Calculated properties

compound	space group	case	functional	remark	result
HgGeSe	No. 12	electrons	HSE06 with spin–orbit coupling	-	Seebeck coefficient at 300 K (doping 1e+18 per cm³) -17 μV/K; Seebeck coefficient at 300 K (doping 1e+19 per cm³) -18 μV/K; Seebeck coefficient at 300 K (doping 1e+20 per cm³) -19 μV/K; Seebeck coefficient at 300 K (doping 1e+21 per cm³) -18 μV/K
SrYAuTe<sub>3</sub>	No. 11	holes	r2SCAN with spin–orbit coupling	The undoped crystal's own electrons and holes change the coefficient by 10 μV/K or more up to 10¹⁸ per cm³ at 600 K and up to 10¹⁹ at 900 K, and the second set's often at heavier doping and lower temperature too. Those values hang on the gap, and on giving electrons and holes the same relaxation time. r2SCAN usually makes a gap too narrow. HSE06 gives these bands a gap of 0.79 eV	Seebeck coefficient at 300 K (doping 1e+18 per cm³) 400 μV/K; Seebeck coefficient at 300 K (doping 1e+19 per cm³) 213 μV/K; Seebeck coefficient at 300 K (doping 1e+20 per cm³) 80 μV/K; Seebeck coefficient at 300 K (doping 1e+21 per cm³) 14 μV/K
BaSrZrSnO<sub>6</sub>	No. 216	electrons	HSE06 with spin–orbit coupling	-	Seebeck coefficient at 300 K (doping 1e+21 per cm³) -63 μV/K
Hf<sub>2</sub>ZrSe<sub>6</sub>	No. 12	electrons	HSE06 with spin–orbit coupling	-	Seebeck coefficient at 300 K (doping 1e+18 per cm³) -530 μV/K; Seebeck coefficient at 300 K (doping 1e+19 per cm³) -334 μV/K; Seebeck coefficient at 300 K (doping 1e+20 per cm³) -154 μV/K; Seebeck coefficient at 300 K (doping 1e+21 per cm³) -38 μV/K
ZnScF<sub>5</sub>	No. 15	holes	HSE06 with spin–orbit coupling	-	Seebeck coefficient at 300 K (doping 1e+18 per cm³) 642 μV/K; Seebeck coefficient at 300 K (doping 1e+19 per cm³) 445 μV/K; Seebeck coefficient at 300 K (doping 1e+20 per cm³) 254 μV/K; Seebeck coefficient at 300 K (doping 1e+21 per cm³) 106 μV/K
SrAu<sub>2</sub>SnSe<sub>4</sub>	No. 23	holes	HSE06 with spin–orbit coupling	-	Seebeck coefficient at 300 K (doping 1e+18 per cm³) 436 μV/K; Seebeck coefficient at 300 K (doping 1e+19 per cm³) 242 μV/K; Seebeck coefficient at 300 K (doping 1e+20 per cm³) 81 μV/K
BaSb	No. 189	electrons	r2SCAN with spin–orbit coupling	The undoped crystal's own electrons and holes change the coefficient by 10 μV/K or more up to 10¹⁹ per cm³ at 600 K and up to 10¹⁹ at 900 K, and the second set's often at heavier doping and lower temperature too. Those values hang on the gap, and on giving electrons and holes the same relaxation time. r2SCAN usually makes a gap too narrow. HSE06 gives these bands a gap of 0.50 eV	Seebeck coefficient at 300 K (doping 1e+18 per cm³) -430 μV/K; Seebeck coefficient at 300 K (doping 1e+19 per cm³) -242 μV/K; Seebeck coefficient at 300 K (doping 1e+20 per cm³) -103 μV/K; Seebeck coefficient at 300 K (doping 1e+21 per cm³) -47 μV/K
CsCuF4	I4/mcm	holes	r2SCAN with spin–orbit coupling	The holes are so heavy that they may hop rather than move in bands, which the calculation assumes	Seebeck coefficient at 300 K (doping 1e+18 per cm³) 799 μV/K; Seebeck coefficient at 300 K (doping 1e+19 per cm³) 601 μV/K; Seebeck coefficient at 300 K (doping 1e+20 per cm³) 402 μV/K; Seebeck coefficient at 300 K (doping 1e+21 per cm³) 206 μV/K
AgCdGaTe<sub>3</sub>	No. 8	holes	HSE06 with spin–orbit coupling	-	Seebeck coefficient at 300 K (doping 1e+18 per cm³) 380 μV/K; Seebeck coefficient at 300 K (doping 1e+19 per cm³) 205 μV/K; Seebeck coefficient at 300 K (doping 1e+20 per cm³) 93 μV/K; Seebeck coefficient at 300 K (doping 1e+21 per cm³) 25 μV/K
AgPS	No. 62	holes	r2SCAN with spin–orbit coupling	The undoped crystal's own electrons and holes change the coefficient by 10 μV/K or more up to 10¹⁹ per cm³ at 600 K and up to 10²⁰ at 900 K, and the second set's often at heavier doping and lower temperature too. Those values, of which some even have their sign reversed, hang on the gap, and on giving electrons and holes the same relaxation time. r2SCAN usually makes a gap too narrow. HSE06 gives these bands a gap of 0.89 eV	Seebeck coefficient at 300 K (doping 1e+18 per cm³) 417 μV/K; Seebeck coefficient at 300 K (doping 1e+19 per cm³) 228 μV/K; Seebeck coefficient at 300 K (doping 1e+20 per cm³) 81 μV/K; Seebeck coefficient at 300 K (doping 1e+21 per cm³) 27 μV/K
Cs<sub>3</sub>IO<sub>5</sub>	No. 63	electrons	r2SCAN with spin–orbit coupling	-	Seebeck coefficient at 300 K (doping 1e+18 per cm³) -433 μV/K; Seebeck coefficient at 300 K (doping 1e+19 per cm³) -240 μV/K; Seebeck coefficient at 300 K (doping 1e+20 per cm³) -85 μV/K; Seebeck coefficient at 300 K (doping 1e+21 per cm³) -28 μV/K
ScAl<sub>2</sub>CON	No. 166	holes	r2SCAN with spin–orbit coupling	The undoped crystal's own electrons and holes change the coefficient by 10 μV/K or more up to 10¹⁹ per cm³ at 600 K and up to 10²⁰ at 900 K, and the second set's often at heavier doping and lower temperature too. Those values hang on the gap, and on giving electrons and holes the same relaxation time. r2SCAN usually makes a gap too narrow. HSE06 gives these bands a gap of 1.08 eV	Seebeck coefficient at 300 K (doping 1e+18 per cm³) 519 μV/K; Seebeck coefficient at 300 K (doping 1e+19 per cm³) 321 μV/K; Seebeck coefficient at 300 K (doping 1e+20 per cm³) 127 μV/K; Seebeck coefficient at 300 K (doping 1e+21 per cm³) 15 μV/K